Pd3Fe in Pmmn by PET-OMat-S (machine-learned potential) => unit cell volume 117.5 Å³, number of formula units Z 2, volume per atom 14.69 Å³
stannite copper cadmium germanium sulfide by DFT (PBEsol) => unit cell volume (Z = 2) 311.4 Å³
Sm4Fe5Ni3 in P63/mmc by DFT (PBE) => unit cell volume (Z = 2) 394.8 Å³
SrPd2As2P2 in Immm by r2SCAN+SOC => unit cell volume (14 atoms) 297.5 Å³
CaY2TiO6 in R3 by MACE-MPA-0 (machine-learned potential) => unit cell volume (hexagonal axes) 408.2 Å³, number of formula units Z 3, volume per atom 13.61 Å³
Mg2CdZnO4 in P4/mmm by SevenNet-0 (machine-learned potential) => unit cell volume 88.60 Å³, number of formula units Z 1, volume per atom 11.08 Å³
ordered Ta0.5Nb0.5N in P-6 by PET-MAD-S 1.6 (machine-learned potential) => unit cell volume 137.3 Å³, number of atoms in the cell 12, volume per atom 11.44 Å³
MgCd2S3 in Cmc21 by r2SCAN meta-GGA => unit cell volume 586.3 Å³, number of atoms in the cell 24, volume per atom 24.43 Å³
Hf3Si5Ge in C2 by PET-MAD-S 1.6 (machine-learned potential) => unit cell volume 293.5 Å³, number of formula units Z 2
K15Sc7Ir8O30 in C2/m by HSE06 hybrid DFT => unit cell volume 1579 Å³, number of formula units Z 2
Ga3Al2As3P2 in Cm by HSE06 hybrid DFT => unit cell volume 438.1 Å³, number of formula units Z 2
Nd3B2N4 in Immm by DFT (PBEsol) => unit cell volume 236.2 Å³, number of formula units Z 2
PbSi3C2Ge2 in P3m1 by DFT (PBE) => unit cell volume 132.7 Å³, number of formula units Z 1
rock-salt strontium selenide by DFT (PBE) => unit cell volume 250.7 Å³, number of formula units Z 4
TaSn3SSe7 in P3m1 by DFT-LDA => unit cell volume (Z = 1) 279.5 Å³, volume per atom 23.29 Å³
CoCu7 in Fm-3m by HSE06 hybrid DFT (remark: not the ground state; doubtful) => unit cell volume (Z = 4) 387.4 Å³
CsRb3Ir4Ta4O24 in P312 by r2SCAN meta-GGA => unit cell volume 617.0 Å³, number of formula units Z 1
ordered ZnS0.2Te0.8 in R3m by PET-MAD-S 1.6 (machine-learned potential) => unit cell volume (hexagonal axes) 800.9 Å³, number of atoms in the cell 30
La3ZnAl3Si2 in P-62m by DFT (PBEsol) => unit cell volume 195.6 Å³, number of atoms in the cell 9
NaCo2Se2 in I4/mmm by r2SCAN meta-GGA => unit cell volume 190.5 Å³, number of formula units Z 2
PbSrNBr in R3m by r2SCAN+rVV10 => unit cell volume (hexagonal axes, Z = 3) 288.7 Å³
SnICl in Pnma by r2SCAN+rVV10 => unit cell volume (12 atoms) 379.0 Å³
sodium thioarsenate in I-42m by PET-OMAD-S (machine-learned potential) (remark: doubtful: it relaxed to a cell whose proportions differ from the given one's by over 8%) => unit cell volume 426.3 Å³, number of atoms in the cell 16, volume per atom 26.64 Å³
InAl3P2Sb2 in Pmm2 by DFT-LDA => unit cell volume 200.1 Å³, number of formula units Z 1